r²SCAN + spin-orbit coupling gives CaSiO3 (C2/c, #15) a valence-band spin-splitting energy of 0.00 meV, a spin-splitting parameter α of the valence band of 0.00 eV Å, a spin splitting ΔCB of 0.00 meV and a conduction-band spin-splitting coefficient α of 0.00 eV Å. DFT (r2SCAN) gives GdBO3 (C2/c) (at 600 K) a κL of 3.7 W m-1 K-1, a lattice thermal conductivity without isotope scattering of 3.8 W m-1 K-1, a κL at 100 nm grain size of 2.7 W m-1 K-1, a thermal diffusivity α (lattice only) of 1.2 mm²/s, a constant-volume volumetric heat capacity ρc_v of 3.16 MJ/(m³ K) and a heat-capacity-weighted phonon–phonon linewidth in per cent of frequency of 3.8.